Computed values

rhombohedral As4 Sn2 Ti1 (#166) by r2SCAN+rVV10 -> volume of the unit cell (hexagonal axes, Z = 3) 451.9 Å³, volume per atom 21.52 Å³
cubic Cd2 F6 K1 Rb1 (#225) by r2SCAN meta-GGA -> volume of the conventional unit cell 687.9 Å³, number of formula units Z 4
CdZn5Se6 (Amm2) by PBE+D3(BJ) -> volume of the conventional unit cell (Z = 2) 618.6 Å³
orthorhombic Nb5 O7 (#25) by r2SCAN meta-GGA -> unit cell volume (12 atoms) 146.6 Å³
TlPbGeO3F (P-6m2) by r2SCAN meta-GGA -> unit-cell volume (Z = 1) 138.6 Å³
orthorhombic Ag2 I3 K1 (#63) by SevenNet-0 (machine-learned potential) -> unit cell volume 956.5 Å³, number of atoms in the cell 24
monoclinic Mn1 Na1 O6 Si2 (#15) by r2SCAN+U -> cell volume V 425.6 Å³, number of atoms in the cell 40
monoclinic silver antimony sulfide (#15) by HSE06 hybrid DFT -> unit cell volume 362.4 Å³, number of atoms in the cell 16
monoclinic Bi3 In4 La1 O12 (#6) by SevenNet-0 (machine-learned potential) -> volume of the conventional unit cell 286.6 Å³, number of atoms in the cell 20
orthorhombic Ba6 Cu6 La3 O25 Ta3 (#47) by r2SCAN meta-GGA -> volume of the conventional unit cell (43 atoms) 570.6 Å³, volume per atom 13.27 Å³
Na2CrNpO6 (P21/c) by r2SCAN meta-GGA -> cell volume V (20 atoms) 233.0 Å³
o-phosphorus pentoxide by r2SCAN+rVV10 -> cell volume V 687.1 Å³, number of atoms in the cell 56
rhombohedral cobalt metastannate (#148) by GGA-PBEsol (remark: not the ground state) -> unit cell volume (hexagonal axes, 30 atoms) 336.3 Å³
rhombohedral Hg4 Sc1 Zr3 (#166) by r2SCAN meta-GGA -> unit cell volume (hexagonal axes) 514.3 Å³, number of formula units Z 3
CaMg7Se8 (F-43m) by r2SCAN meta-GGA -> cell volume V (Z = 4) 1745 Å³, volume per atom 27.27 Å³
tetragonal Ag3 Ti1 (#139) by TM -> cell volume V (8 atoms) 133.2 Å³, volume per atom 16.65 Å³
cubic F6 Hg1 Rb1 Zn1 (#216) by r2SCAN meta-GGA -> unit cell volume (Z = 4) 581.0 Å³
tetragonal Ag1 Ca8 Cu3 (#89) by PET-MAD-S 1.6 (machine-learned potential) -> volume of the conventional unit cell 351.7 Å³, number of formula units Z 1, volume per atom 29.31 Å³
orthorhombic Mg1 Mo1 O6 Te1 (#18) by rev-vdW-DF2 -> unit cell volume (18 atoms) 237.0 Å³
trigonal Ge1 O6 Ru2 (#162) by GAM -> unit-cell volume 92.81 Å³, number of formula units Z 1, volume per atom 10.31 Å³
HgGeS (P3m1) by r2SCAN+rVV10 -> unit cell volume (3 atoms) 75.03 Å³
CaCu2Ga2 (I4/mmm) by GGA-PBEsol -> unit cell volume (10 atoms) 171.7 Å³
rhombohedral Cl9 Cs3 Hg2 Mn1 (#166) by HSE06+D3 -> cell volume V (hexagonal axes) 1318 Å³, number of formula units Z 3
tetragonal Mo6 Nb1 Ta1 (#123) by HSE06 hybrid DFT -> unit cell volume 127.2 Å³, number of atoms in the cell 8
Ag4TeSe (C2/c) by r2SCAN meta-GGA -> unit cell volume 533.8 Å³, number of formula units Z 4
A15 V3Ge by GGA-PBEsol -> volume of the conventional unit cell (Z = 2) 104.1 Å³
Al2SiTe (I-42d) by r2SCAN meta-GGA -> unit cell volume (Z = 4) 422.9 Å³
rhombohedral Bi1 Cs1 Se2 (#166) by r2SCAN+rVV10 -> cell volume (hexagonal axes) 402.4 Å³, number of atoms in the cell 12
zincblende tin carbide (#216) by PET-OMat-S (machine-learned potential) -> unit cell volume (Z = 4) 131.3 Å³
Ca2LuNbO6 (P21/c) by r2SCAN meta-GGA -> volume of the conventional unit cell (Z = 2) 255.6 Å³, volume per atom 12.78 Å³
monoclinic Ba2 Br7 Ca2 I1 (#8) by rVV10 -> cell volume 916.6 Å³, number of formula units Z 2, volume per atom 38.19 Å³
rhombohedral C3 Mo2 N1 Zr2 (#166) by GGA-PBEsol -> conventional cell volume (hexagonal axes) 270.7 Å³, number of atoms in the cell 24